Simulation summary

At the PBEsol+DMFT level, FeAl (#62) shows an electronic heat capacity coefficient of 28.38 mJ/(mol K²).
According to PBEsol+DMFT, Cu3Au-type TiIr<sub>3</sub> (at a pressure of 5 GPa) has an electronic heat capacity coefficient of 6.792 mJ/(mol K²).